Simulation summary

r2SCAN meta-GGA predicts that Hf5 N5 O2 in C2/m, monoclinic has a formation energy per atom of -2.35 eV atom⁻¹.
r2SCAN meta-GGA predicts that the (110) surface of Cu3As in Pm-3m has a specific surface energy of 0.94 J m⁻².